First-principles data

r²SCAN+U, at 300 K with vibrations predicts that B1 Fe1 O4 Pb1 [Pnma] has a volume of the unit cell (28 atoms) of 358.7 Å³. DFT-r2SCAN predicts that Ac2Sn2O7 [Fd-3m] has a volume of the unit cell of 1305 Å³ and a number of atoms in the cell of 88. PW91 predicts that Al3 N1 Sb2 [I4̄m2] has a volume of the unit cell (12 atoms) of 263.7 Å³. r²SCAN+D3(BJ) predicts that ScNbS4 [I-4] has a volume of the unit cell of 323.9 Å³, a number of atoms in the cell of 12 and a volume per atom of 26.99 Å³.